According to r²SCAN, CsInH4 (No. 141) has a theoretical gravimetric H2 release capacity of 1.60 %.

According to r²SCAN, Mg2Ir3Sb (P-3m1) has a DOS at the Fermi level (SOC included) of 0.29 per eV per atom.

According to r²SCAN, V5Cr4Fe (No. 123) has a real part ε_1 of the complex permittivity for 633 nm light of 14 and an imaginary permittivity ε″ at 633 nm of 23.

According to r2SCAN+U+rVV10, PbMgMn2Cl8 (No. 10) has an energy above the ground-state hull of 55 meV atom⁻¹, a crystallographic density D_x of 3.58 g/cm^3 and a formation energy with SOC of -1.622 eV/atom.